{"compound": "cubic RuSi (110)/cubic CaF2 (110) interface", "method": "r²SCAN+rVV10 with HSE06 band edges", "valence-band offset (RuSi minus CaF2) [eV]": 6.01, "conduction-band offset (RuSi minus CaF2) [eV]": -2.78}